Simulation summary

Within PET-MAD-S 1.6 (machine-learned potential), monoclinic KTl2InF4 (Pm) is found to have a unit-cell volume (8 atoms) of 167.0 Å³.
Within HSE, Ge5SSe2Te2 (R3m) is found to have a unit-cell volume (hexagonal axes) of 700.9 Å³ and a number of formula units Z of 3.
La5In3 (I4/mcm) was studied in GGA-PBEsol, where its unit-cell volume (Z = 4) equals 993.5 Å³.
Within PET-OMat-S (machine-learned potential), orthorhombic CoCuAl2 (Pmn2_1) is found to have a unit-cell volume (Z = 2) of 100.7 Å³.
orthorhombic ScAlGe (Cmcm) was studied in GGA-PBEsol, where its unit-cell volume equals 211.3 Å³ and its number of atoms in the cell equals 12.
tetragonal Ag3In (I4/mmm) was studied in PET-OMAD-S (machine-learned potential), where its unit-cell volume (Z = 2) equals 142.1 Å³.
Within r²SCAN, tetragonal KRbH2I4 (I422) is found to have a unit-cell volume of 586.9 Å³ and a number of formula units Z of 2.
trigonal Pd2Tl2Pb (P-3m1) was studied in r²SCAN, where its unit-cell volume (5 atoms) equals 113.0 Å³ and its volume per atom equals 22.61 Å³.
monoclinic W3MoSe4Te4 (Pm) was studied in rev-vdW-DF2, where its unit-cell volume equals 289.2 Å³ and its number of formula units Z equals 1.
monoclinic BaWN3 (P2_1/c) was studied in r²SCAN, where its unit-cell volume (20 atoms) equals 336.0 Å³.
tetragonal Ta5Fe (P4/mmm) was studied in EAM (force field), where its unit-cell volume equals 99.88 Å³ and its number of formula units Z equals 1.
Within r2SCAN+rVV10, monoclinic NiAs2S4 (P2_1/m) is found to have a unit-cell volume of 299.5 Å³ and a number of formula units Z of 2.